Crystal, Symmetry, Method, Result
Sc3Ru2Ga, P4/mmm, r2SCAN+D3(BJ), volume of the conventional unit cell 101.0 Å³; number of atoms in the cell 6
PtPd3, P-6m2, MS0, volume of the conventional unit cell (Z = 1) 58.38 Å³